First-principles data

Sn$_{2}$GeSi(010) slab (Pm, no. 6), film thickness: 6.4 Å, termination: H | PET-OMAD-S (machine-learned potential) | surface energy relative to the bulk and H2 molecules: 0.311 J/m²